With r²SCAN, we obtain for Ti3Ir2NiIn2Si (Amm2) (Pm order with 30% unlike pairs) (remark: doubtful: a label or description may not fit the structure that was computed) an energy per atom referenced to the Amm2 atomic arrangement of 0.000 meV per atom.

With r2SCAN-L, we obtain for AlZnMg<sub>2</sub> (P2<sub>1</sub>/m, no. 11) (ordered P21/m structure with 100% unlike-atom pairs) (remark: doubtful: it includes the strain energy of another functional's geometry) an energy per atom referenced to the Amm2 atomic arrangement of 4.063 meV per atom.